{"formula": "OsO2", "sg": "P42/mnm", "xc": "DFT (PBEsol)", "remark": "doubtful", "ΔHf [eV per atom]": -0.98, "experimental value": "formation enthalpy = -70.4 kcal/mol (298 K)"}
{"formula": "O2P", "sg": "Cmc21", "xc": "r2SCAN+rVV10", "ΔHf [eV per atom]": -1.97}